{"formula": "CoO₂", "sg": "C2/m, monoclinic", "case": "double counting: fixed, bands: pbesol, kelvin: 600", "xc": "PBEsol+DMFT at 600 K with a fixed double counting, paramagnetic", "DMFT mass enhancement 1/Z": 1.74, "DMFT Sommerfeld coefficient Cel/T per formula unit [mJ/(mol K²)]": 18.1, "largest PM-state long-lived site magnetic moment along one axis calculated with DMFT [μB]": 0.57, "largest single-axis instantaneous local moment from dynamical mean-field theory [μB]": 1.54}